Ni4SiSe (No. 139); r²SCAN+rVV10 (remark: the magnetic order is undecided); net moment: 0.03 μB/atom
RbCr3O8 (No. 164); r2SCAN; net moment: 0.00 μB/atom
UB2O6 (No. 15); HSE06+D3; net moment: 0.00 μB/atom
Al4Ge4Si3As5 (No. 115); r2SCAN; net moment: 0.00 μB/atom
elpasolite Rb2NaAlF6 (Fm-3m); r2SCAN; net moment: 0.00 μB/atom
LiSn2Te3 (No. 15); r2SCAN; net moment: 0.00 μB/atom
ZrOTe (R-3m); r²SCAN+rVV10; net moment: 0.00 μB/atom
vacancy-ordered double perovskite Cs2TeI6; PBE; net moment: 0.00 μB/atom
CsAu2As (No. 227); HSEsol; net moment: 0.00 μB/atom
RbOH·3H2O (No. 8); r2SCAN; net moment: 0.00 μB/atom
SrZnSn2O6 (No. 162); HSE06; net moment: 0.00 μB/atom
LiBaAgS2 (No. 131); r2SCAN; net moment: 0.00 μB/atom
Cs2TlAgBr6 (Fm-3m); r2SCAN; net moment: 0.00 μB/atom
LiAg2NiSbO5 (No. 12); r²SCAN+U; net moment: 0.00 μB/atom
ScAl3C3 (No. 160); r²SCAN+rVV10; net moment: 0.00 μB/atom
Y2Pt2In (No. 127); r2SCAN; net moment: 0.00 μB/atom
K2BH4 (No. 156); r²SCAN+rVV10; net moment: 0.00 μB/atom
Y2Ru2Rh3B4 (No. 69); r2SCAN; net moment: 0.00 μB/atom
BaAuGe (No. 44); PBEsol; net moment: 0.00 μB/atom
ScZrCoCu (F-43m); PBE; net moment: 0.00 μB/atom
Ba3Gd2O5Br2 (No. 139); r²SCAN+rVV10; net moment: 0.00 μB/atom
Na2SnSeS2 (Cc); r2SCAN; net moment: 0.00 μB/atom
K5AuAs2 (No. 194); r²SCAN+rVV10; net moment: 0.00 μB/atom
Rb2LiAuI6 (No. 139); r²SCAN+rVV10; net moment: 0.00 μB/atom
NiIrBe (No. 107); r2SCAN (remark: the magnetic order is undecided); net moment: 0.27 μB/atom
BaLuPt (No. 129); r²SCAN+rVV10; net moment: 0.00 μB/atom
ScNiP (Pnma); r2SCAN; net moment: 0.00 μB/atom
NpHfN2 (R-3m); r2SCAN; net moment: 0.00 μB/atom
NaBaYF6 (No. 190); r2SCAN; net moment: 0.00 μB/atom
SrCaNCl (R3m); r2SCAN; net moment: 0.00 μB/atom
YGeI (No. 164); r²SCAN+rVV10; net moment: 0.00 μB/atom
Cs2LiScP2 (Ibam); HSEsol; net moment: 0.00 μB/atom